Calculated properties

Task: estimate the HISS result for a nanosheet of GaSF (remark: doubtful).
Answer: ionization potential 8.26 eV